First-principles data

compound	space group	theory	result
BeGa2S4	I-42m, No. 121	r2SCAN	cell volume 270.1 Å³; number of atoms in the cell 14; volume per atom 19.29 Å³
InGaB2As3Sb	P1	PBEsol	cell volume 319.4 Å³; number of atoms in the cell 16